Simulation summary

ilmenite-type magnesium metastannate (space group R$\bar{3}$), missing O atom, in the growth that favours it most / r²SCAN with HSE06 band edges (remark: further charges may be stable) / formation energy with Fermi level at valence band top (charge +2) -3.40 eV / formation energy with Fermi level at valence band top (charge +1) -0.96 eV / formation energy with Fermi level at valence band top (charge 0) 1.82 eV
Li2AgBrCl2 (space group Cmc21) / r²SCAN shifted to the HSE06 gap / onset of direct absorption at 1 per μm 4.71 eV / calculated onset above band gap 0.30 eV / onset of direct absorption at 10 per μm 5.46 eV / direct absorption at 589 nm 0.00 per μm / efficiency of an ideal solar cell 0.5 μm thick by direct absorption 0.0 %
Rh$_{2}$Ir (space group I4$_{1}$/amd), (001) facet, 5.7 Å film / r2SCAN meta-GGA / mean distance to the nearest neighbour 2.637 Å / distance between the film's outermost nuclei 3.703 Å / shortest distance between two atoms 2.626 Å
RbNaMoO4 (space group P21/m) / r2SCAN meta-GGA / electron effective mass 5.40 m_e
CrPbNaF$_{6}$ (space group P$\bar{3}$1c) / r²SCAN+U / effective density of valence states at 300 K 1.3e+20 per cm³ / distance to the next valence band of its spin 0.06 eV / distance to the valence top of the other spin 1.06 eV
K4NaMg3F12 (space group Im-3m) / r2SCAN meta-GGA / interband ε2 (3 eV) 0.00 / interband ε2 (5 eV) 0.00
cesium hexafluorobromate (space group R$\bar{3}$m) / AM05 / formation energy -1.62 eV/atom
ferroelectric lithium tantalate, at 5 GPa / optPBE-vdW / calculated band gap 3.85 eV [expt.: LiTaO3 (R3c) at ambient pressure: band gap = 4.8 eV]
GaRu$_{4}$V$_{3}$ (space group Pmmm) / r2SCAN meta-GGA / electrons per atom (filled shells, Ga 4p) 2.3 / band centre from the Fermi level (filled shells, Ga 4p) -4.19 eV
K2Mg2AsP (space group P4mm), K vacancy, site 1a at 0 0 0 / DD-RSH-CAM / transition level above valence band (0/-1) 0.15 eV / transition level below conduction band (0/-1) 2.54 eV
Tl2Y2Te3Se (space group P3m1) / r²SCAN+rVV10 / electrons per atom (filled shells, Tl 6s) 1.9 / band centre from the valence band top (filled shells, Tl 6s) -5.28 eV / electrons per atom (filled shells, Tl 6p) 1.0 / electrons per atom (filled shells, Y 4d) 1.8 / electrons per atom (filled shells, Te 5s) 1.7 / band centre from the valence band top (filled shells, Te 5s) -10.97 eV
Sr3NiGa3 (space group C2/m) / r2SCAN meta-GGA / resistivity times mean free path along worst axis 73.9 ×10⁻¹⁶ Ω m²
rhombohedral Bi$_{2}$Te$_{3}$(0001) with a cubic Ge(111) overlayer / r²SCAN+rVV10 with HSE06 band edges / valence offset (film less substrate) 0.873 eV / conduction offset (film less substrate) 1.28 eV
La5IrGe2N (space group Cmc21) / r2SCAN meta-GGA / mean Bader basin volume (La) 23.5 Å³ / mean Bader basin volume (Ir) 33.4 Å³ / mean Bader basin volume (Ge) 32.6 Å³ / mean Bader basin volume (N) 16.1 Å³
C4H6CuO5 (space group Pmn21) / r²SCAN+rVV10 / gap slope with pressure 0.6 meV/GPa / calculated gap slope with log volume -0.01 eV / calculated least direct gap slope with log volume -0.08 eV / log moment slope with log volume 0.02 / hydrostatic bulk modulus 18.9 GPa
Ag2ScZr2S6 (space group P-31m) / r2SCAN meta-GGA / colour CIELAB (L*) 64 / colour CIELAB (a*) -2 / colour CIELAB (b*) 0.00 / colour CIELAB (C*) 2
CePbBa$_{2}$O$_{6}$ (space group R$\bar{3}$) / r2SCAN meta-GGA / distance to the next valence band 0.00 eV
R-3m B6P(10-11) on Fd-3m ZnFe2O4(110) / r²SCAN+rVV10 with HSE06 band edges / valence offset (film less substrate) 0.666 eV / conduction offset (film less substrate) 0.982 eV
AgCuP2O6 (space group C2/c) / r²SCAN shifted to the HSE06 gap / onset of direct absorption at 1 per μm 3.71 eV / calculated onset above band gap 0.39 eV / onset of direct absorption at 10 per μm 6.75 eV / direct absorption at 589 nm 0.00 per μm / efficiency of an ideal solar cell 0.5 μm thick by direct absorption 0.8 %
Cs$_{2}$LiLaB$_{2}$O$_{6}$ (space group Pbcm) / r2SCAN meta-GGA / elastic constant (C11) 84.4 GPa / elastic constant (C12) 32.8 GPa / elastic constant (C13) 38.9 GPa / elastic constant (C22) 94.8 GPa / elastic constant (C23) 34.4 GPa / elastic constant (C33) 111 GPa
Ag$_{2}$Pb$_{2}$SeTeF$_{2}$ (space group P4mm) / AM05 (remark: without LO-TO splitting) / highest zone-center phonon 246 cm-1
Ru$_{2}$Mg$_{2}$O$_{8}$ClF (space group Cm) / DFT (PBEsol) / volume 16.8 Å³/atom
AlGa$_{7}$Sb$_{8}$ (space group F$\bar{4}$3m) / HSE06 hybrid DFT / least vertical distance from the electrons' band to the next, near its edge, in HSE06, up to 5 eV 0.03 eV
Be3WN4 (space group P-43m) / r2SCAN meta-GGA / volume 8.9 Å³/atom
Au$_{2}$Pt$_{3}$La (space group P6/mmm) / r2SCAN meta-GGA / elastic constant (C11) 249 GPa / elastic constant (C12) 121 GPa / elastic constant (C13) 111 GPa / elastic constant (C33) 309 GPa / elastic constant (C44) 44.4 GPa
Co$_{2}$CsS$_{2}$ (space group I4/mmm) / r2SCAN meta-GGA / shear modulus 30.2 GPa / Young's modulus 75.3 GPa / Poisson ratio 0.25 / density 5.03 g/cm³ / hydrostatic bulk modulus 49.2 GPa / universal anisotropy index 0.20
α-zinc pyrophosphate / r2SCAN meta-GGA / elastic constant (C44) 60.7 GPa / elastic constant (C55) 64.1 GPa / elastic constant (C66) 35.2 GPa / elastic constant (C15) -35.9 GPa / elastic constant (C25) -29.7 GPa / elastic constant (C35) -21.3 GPa
IrAs3 (space group Im-3), N on As's site, in the growth that favours it most / r²SCAN with HSE06 band edges (remark: further charges may be stable) / formation energy with Fermi level at valence band top (charge -1) 4.13 eV / formation energy with Fermi level at valence band top (charge -2) 4.33 eV
SrSc(PO4)2 (space group C2/m) / r2SCAN meta-GGA / nearest neighbours (P–O) 1.52 Å / nearest neighbours (Sc–O) 2.07 Å / nearest neighbours (Sr–O) 2.63 Å
W2MoGa2 (space group P4/mbm), on the lattice of Ta2MoGa2 / DFT (PBEsol) / calculated band gap 0.00 eV
a-Si$_{40}$N$_{40}$O$_{20}$, Co on the Si site / HSE06 hybrid DFT (remark: this method missed its lab check in oxides; a learned potential made the glass) / standard deviation over sites of the vertical level above valence band (charge -1 to -2) 0.79 eV / standard deviation over sites of the vertical level above valence band (charge -2 to -1) 0.52 eV
PdSr$_{3}$Ba (space group Cmc2$_{1}$) / r²SCAN+rVV10 / density 3.57 g/cm³